DFT results

PuPt (space group Cmcm) by DFT-PBEsol -> unit-cell volume (Z = 4) 173.3 Å³, volume per atom 21.66 Å³